Computed values

SrLiNaBr₄ (Cm) was studied in PBEsol+D3, where its unit cell volume equals 402.0 Å³ and its number of formula units Z equals 2.
Within PBE, CSi₁₁ (Cm) is found to have a unit cell volume (24 atoms) of 443.7 Å³.
Within r2SCAN+rVV10, NaKRbBP₂ (C2/m) is found to have a unit cell volume (Z = 4) of 658.8 Å³ and a volume per atom of 27.45 Å³.
AgInBi2 (P-6m2) was studied in r2SCAN, where its unit cell volume equals 229.7 Å³ and its number of atoms in the cell equals 8.